Computed values

| Compound | Space group | Functional | Remark | Result |
|---|---|---|---|---|
| LiBi2 | No. 123 | DFT-r2SCAN | - | conventional cell volume 81.99 Å³; number of formula units Z 1 |
| Ti2AlGe3 | No. 38 | DFT-r2SCAN | - | conventional cell volume (Z = 2) 189.8 Å³ |
| NaCl-type NaH | - | DFT-r2SCAN | - | conventional cell volume 110.2 Å³; number of atoms in the cell 8 |
| KPbNpCl6 | P-31c | r2SCAN+rVV10 | - | conventional cell volume 590.2 Å³; number of atoms in the cell 18 |
| Pd2TiIn | Fm-3m | MS2 | - | conventional cell volume (Z = 4) 259.0 Å³ |
| BeHF | No. 2 | r2SCAN+rVV10 | - | conventional cell volume 181.4 Å³; number of atoms in the cell 18 |
| Mn2FePb3 | No. 65 | DFT-r2SCAN | - | conventional cell volume (12 atoms) 266.8 Å³; volume per atom 22.23 Å³ |
| HfOS | P213 | DFT-r2SCAN | - | conventional cell volume 183.4 Å³; number of atoms in the cell 12 |
| CoRuPt2Ni3 | Imm2 | DFT-HSE06 | doubtful: the cell isn't fully relaxed | conventional cell volume 185.8 Å³; number of formula units Z 2 |
| Hg4SSe3 | No. 8 | DFT-r2SCAN | - | conventional cell volume 458.7 Å³; number of formula units Z 2 |
| Ba2Te7O16 | No. 1 | DFT-HSE06 | - | conventional cell volume 487.5 Å³; number of formula units Z 1; volume per atom 19.50 Å³ |
| Re7B3 | No. 186 | DFT-r2SCAN | - | conventional cell volume 238.0 Å³; number of atoms in the cell 20 |
| CaFeGeO5 | No. 15 | DFT-r2SCAN | - | conventional cell volume 372.2 Å³; number of atoms in the cell 32 |
| SrAu4Sb4 | No. 87 | PET-MAD-S 1.6 (machine-learned potential) | - | conventional cell volume (Z = 2) 497.1 Å³; volume per atom 27.62 Å³ |
| Ir4CoCu4Al7 | No. 35 | DFT (LDA) | - | conventional cell volume (Z = 2) 411.3 Å³ |
| Al3O3(PO4) | No. 160 | DFT-r2SCAN | - | conventional cell volume (hexagonal axes) 334.3 Å³; number of formula units Z 3 |